{"formula": "orthorhombic MgSiB₄", "sg": "Immm, No. 71", "xc": "PBEsol", "cell volume V (Z = 2) [Å³]": 107.1}
{"formula": "tetragonal ordered Na₂Se₀.₅S₀.₅", "sg": "P4/mmm, No. 123", "xc": "PET-MAD-S 1.6+D3(BJ) (machine-learned potential)", "cell volume V [Å³]": 142.1, "number of atoms in the cell": 6}